First-principles data

In₂Sr₂BaAs₄ (C2/m, #12) by HSE06 hybrid DFT => calculated Eg (direct) 0.56 eV, calculated Eg (with SOC) 0.42 eV
Sn₂USe₄ (Pbam, #55) by r²SCAN+rVV10 shifted to the HSE06 gap => calculated absorption onset relative to the band gap 0.20 eV, E_onset (direct absorption, α = 10/μm) 2.57 eV, direct absorption coefficient at 589 nm 2.9 per μm, maximum theoretical PV efficiency for a 0.5-micrometer-thick absorber (direct absorption only) 23.7 %
Sn₂Au₆Ge (C2/m, #12) by r2SCAN meta-GGA => E_f 0.1 eV/atom
GaNiHf(10-10) (P-62m, #189), 5.9 Å film by SG4 => electron work function 3.9 eV
Ti2VO2(PO4)2 (P21/c) by r²SCAN+U => O 2p orbital occupancy per atom 5.0, centroid of the occupied O 2p PDOS (E_VBM = 0) -5.54 eV
lanthanum diselenide(001) (P2₁/c, #14), 4.2 Å film by DFT (PBEsol) => E_vac − E_CBM 3.9 eV
Zn4SiGe3N8 (P1) by DFT (PBEsol) => compression modulus 187 GPa
Rh4Co5Ni (P-6m2), +3% uniaxial strain along [11-20], other dimensions held by DFT (PBEsol) (remark: doubtful) => energy relative to the unstrained structure 12.85 meV atom⁻¹
BaSb2O6 (P-31m), electrons by r²SCAN + spin-orbit coupling => peak thermoelectric power factor per relaxation time at 300 K 2.8 ×10¹⁰ W/(m K² s), peak thermoelectric power factor per relaxation time at 600 K 7.7 ×10¹⁰ W/(m K² s), peak thermoelectric power factor per relaxation time at 900 K 14 ×10¹⁰ W/(m K² s)
MgCuAu6 (P4/mmm) by r2SCAN meta-GGA => elastic shear modulus 23.0 GPa, E-modulus 65.4 GPa, Poisson's ratio 0.42, density 15.8 g/cm^3, bulk modulus (K) 141 GPa, universal anisotropy index A^U 0.68
2H-WSe2 (P63/mmc), interstitial Zn, in the growth that favours it most by r²SCAN+rVV10 with HSE06 band edges (remark: further charges may be stable) => formation energy (EF = Eg/2) 2.84 eV
UPb₂RbBr₈ (P2/m, #10) by r²SCAN+U => E_above_hull 58 meV atom⁻¹, density 4.85 g/cm^3